## Bi2Y2O(2 0 1) surface [#12]
r2SCAN+rVV10 results
work function: 4.2 eV

## AlTi6Si(10-10) surface [#187], top layer 2 Ti, then TiAl
r2SCAN results
work function: 3.6 eV

## AlGaPtSc(1 1 0) surface [#36], slab thickness = 11.5 Å
HSE06 results
work function: 3.4 eV

## MoHfSi(0 0 1) surface [#62]
r2SCAN results
work function: 4.3 eV

## Ga3Rh4Co(0 1 1) surface [#47], top layer CoRh, then RhGa
r2SCAN results
work function: 4.2 eV

## InAuSr(1 0 0) surface [#62], slab thickness = 15.3 Å
HSE06 results
work function: 3.8 eV

## Ti6CN2 [P42/mnm], (001) surface, 4.6 Å film
mBEEF results
work function: 3.2 eV

## RhSrSb(0 0 1) surface [#14], top layer Rh, then Sr
r2SCAN+rVV10 results
work function: 3.3 eV

## Cr4CoNiS8(1 0 0) surface [#216], top layer Cr2S4, then Co, Cr2S4 and Ni
r2SCAN results
work function: 5.9 eV

## Ir3La2Sb4(1 0 0) surface [#62], top layer Ir, then Sb and 2 La
r2SCAN results
work function: 4.0 eV

## SnPt2O6(0 0 1) surface [#12]
r2SCAN results
work function: 6.7 eV

## HfNiAs2, slab model of the (001) surface, thickness t ≈ 13 Å (ordered-cell indices), Bi substitution at the outermost As sites
HSE06 results
work function: 4.2 eV

## IrFe4(1 1 0) surface [#87], top layer Fe, then Fe and Ir
r2SCAN results
work function: 3.8 eV

## Zn17La2(11-20) surface [#166], top layer half a layer of Zn, then La2Zn5
r2SCAN results
work function: 3.6 eV

## PtSrSbO6(10-10) surface [#149], top layer SrO2, then Pt
r2SCAN results
work function: 4.4 eV

## Cu2YSi2, slab model of the (100) surface, slab thickness of about 8 Å
OFR2 results
work function: 4.1 eV

## CrB-type HfAl [Cmcm], (011) surface
r2SCAN results
work function: 3.9 eV

## VTiO4, slab model of the (010) surface, ~8 Å slab cut parallel to {100} of the tetragonal parent structure, with S occupying the outermost O sites
PBEsol results
work function: 4.9 eV

## B2 VRu [Pm-3m], (110) surface, 10.5 Å film
PBEsol results
work function: 4.8 eV

## Pd3IrAs8(0001) surface [#148], slab thickness = 10.4 Å
HSE06 results
work function: 4.9 eV

## RhSc2B6(0 1 0) surface [#55], top layer Sc, then RhB
r2SCAN results
work function: 3.6 eV

## Hf5Ge3(4 1 1) surface [#140]
r2SCAN results
work function: 3.8 eV

## Ta5As4 [I4/m], (110) surface
r2SCAN results
work function: 4.0 eV

## FeCoPt [I4mm], (100) surface, 4.0 Å film
MS0 results
work function: 4.6 eV